Computed values

formula & symmetry & theory & result \\
\hline
tetragonal Bi$_2$Pd & - & PBE+D3(BJ) & volume of the conventional unit cell 144.3 Å³; number of formula units Z 2 \\
Ti3Mo2Si3C & P4/mmm & r²SCAN & volume of the conventional unit cell 124.4 Å³; number of atoms in the cell 9; volume per atom 13.82 Å³ \\
KLu(SO$_4$)$_2$ & R$\bar{3}$, rhombohedral & r²SCAN & volume of the conventional unit cell (hexagonal axes, 36 atoms) 509.8 Å³ \\
TaMo$_6$ & R$\bar{3}$m, rhombohedral & LDA & volume of the conventional unit cell (hexagonal axes, 21 atoms) 323.2 Å³ \\
Fe$_7$Co & P4/mmm, tetragonal & rSCAN & volume of the conventional unit cell 91.97 Å³; number of atoms in the cell 8 \\
ordered Cd$_{0.5}$Hg$_{0.5}$Te & P$\bar{4}$m2, tetragonal & LDA & volume of the conventional unit cell 133.6 Å³; number of atoms in the cell 4 \\
CoSnWO$_6$ & P4$_2$nm, tetragonal & r2SCAN+U & volume of the conventional unit cell (18 atoms) 205.7 Å³; volume per atom 11.43 Å³ \\
ordered Sn$_{0.25}$Si$_{0.75}$ & Fmm2, orthorhombic & r²SCAN & volume of the conventional unit cell 395.6 Å³; number of atoms in the cell 16 \\
Ru2FePb & Fm-3m & r²SCAN & volume of the conventional unit cell (Z = 4) 248.0 Å³ \\
CaMgW$_2$O$_8$ & C2/m, monoclinic & HSE06 & volume of the conventional unit cell (24 atoms) 363.1 Å³; volume per atom 15.13 Å³ \\
ordered Hf$_{0.5}$Zr$_{0.5}$O$_2$ & I4$_1$/a, tetragonal & r2SCAN+SOC & volume of the conventional unit cell 268.7 Å³; number of atoms in the cell 24; volume per atom 11.20 Å³ \\
nickel oxide & R$\bar{3}$m, rhombohedral & r2SCANh & volume of the conventional unit cell (hexagonal axes, Z = 3) 54.06 Å³ \\
Mo$_{12}$AlGe$_3$ & Pmmm, orthorhombic & r²SCAN & volume of the conventional unit cell 240.6 Å³; number of atoms in the cell 16; volume per atom 15.04 Å³ \\
Ta$_2$Ru$_2$RhCo$_3$ & C2/m, monoclinic & LDA & volume of the conventional unit cell (16 atoms) 205.1 Å³ \\
Sr$_3$GaN$_3$ & P6$_3$/m, hexagonal & PBEsol & volume of the conventional unit cell 262.9 Å³; number of formula units Z 2 \\
Hf$_4$PdGa & I422, tetragonal & PBEsol & volume of the conventional unit cell 228.7 Å³; number of formula units Z 2 \\
Rb$_2$SCl$_4$ & I4/mmm, tetragonal & PBEsol & volume of the conventional unit cell 439.7 Å³; number of atoms in the cell 14; volume per atom 31.40 Å³ \\
Hf5ZrN6 & P-3m1 & PET-OMat-S (machine-learned potential) & volume of the conventional unit cell (12 atoms) 140.8 Å³ \\
(NH$_4$)$_4$KMgZn$_6$In$_2$F$_{21}$ & P1, triclinic & r²SCAN & volume of the conventional unit cell 478.4 Å³; number of atoms in the cell 51; volume per atom 9.380 Å³ \\
HfTiTa$_4$Nb$_4$Se$_{16}$ & P3m1, trigonal & optB88-vdW & volume of the conventional unit cell 553.0 Å³; number of formula units Z 1 \\
ordered In$_{0.4}$Ga$_{0.6}$As$_{0.4}$Sb$_{0.6}$ & Cm, monoclinic & PBEsol & volume of the conventional unit cell (20 atoms) 565.9 Å³; volume per atom 28.30 Å³ \\
CaPtO3 & Cmcm & LDA & volume of the conventional unit cell (Z = 4) 219.8 Å³; volume per atom 10.99 Å³ \\
LaSc2N3 & P-3m1 & PBE & volume of the conventional unit cell 82.10 Å³; number of atoms in the cell 6 \\
HfOsB & P$\bar{6}$2m, hexagonal & r²SCAN & volume of the conventional unit cell (9 atoms) 117.8 Å³ \\
Mg2Rh & I4/mmm & r²SCAN & volume of the conventional unit cell 101.3 Å³; number of formula units Z 2 \\
HfTi2N3 & I4/mmm & PET-OMAD-S (machine-learned potential) & volume of the conventional unit cell (Z = 2) 121.4 Å³ \\
LaLuAl$_2$O$_6$ & I$\bar{4}$2m, tetragonal & SevenNet-l3i5 (machine-learned potential) & volume of the conventional unit cell (20 atoms) 211.5 Å³ \\
ordered In$_{0.5}$Ga$_{0.5}$P & P3m1, trigonal & PET-OMAD-S (machine-learned potential) & volume of the conventional unit cell (4 atoms) 91.00 Å³ \\
Pd$_2$AgGa$_2$ & P4/mbm, tetragonal & r²SCAN & volume of the conventional unit cell 153.9 Å³; number of formula units Z 2 \\
TaW5Au2 & P-4m2 & PBEsol & volume of the conventional unit cell (Z = 1) 128.4 Å³; volume per atom 16.05 Å³ \\
sulfur monoxide & P$\bar{1}$, triclinic & r2SCAN+rVV10 & volume of the conventional unit cell 1255 Å³; number of atoms in the cell 64 \\
Sr$_2$OTe & P4/nmm, tetragonal & r²SCAN & volume of the conventional unit cell 218.0 Å³; number of formula units Z 2 \\